DFT results

Cs3Rb2NpS6 in C2/m
functional: r2SCAN+rVV10
distance to the next valence band: 0.00 eV

BaGeOF4 in Pbcm, V_O, growth conditions giving the lowest defect formation energy
functional: r2SCAN with HSE06 band edges
remark: further charges may be stable
formation energy with Fermi level at valence band top (charge +2): -3.80 eV
formation energy with Fermi level at valence band top (charge +1): -0.63 eV
formation energy with Fermi level at valence band top (charge 0): 1.69 eV
formation energy with Fermi level at valence band top (charge -1): 6.50 eV
formation energy with Fermi level at valence band top (charge -2): 10.98 eV

AlZr2 in I4/mcm
functional: DFT-PBEsol
lowest optical phonon at the zone centre (negative if imaginary): 86.70 cm⁻¹

Ga3Na4Ge3O12Br in P-43n, (110) slab, top layer a half layer of Na2O2Br, then GaGe, from the bulk band edges
functional: DFT (r2SCAN)
surface electron affinity: 3.37 eV